{"formula": "Ra4Ta4O11", "sg": "P4/mmm", "xc": "r²SCAN", "magnetic moment [μB per formula unit]": 0.00}
{"formula": "Mn2CoGe", "sg": "F-43m", "xc": "GGA-PBEsol", "remark": "doubtful", "magnetic moment per formula unit [μB]": 3.00}
{"formula": "TaCoAg2Al4", "sg": "P4/mmm", "xc": "DFT-LDA", "remark": "another spin order may be lower", "magnetic moment [μB per formula unit]": 1.14}
{"formula": "CsRbIn2F6", "sg": "I-4", "xc": "r²SCAN", "total magnetic moment [μB per formula unit]": 0.00}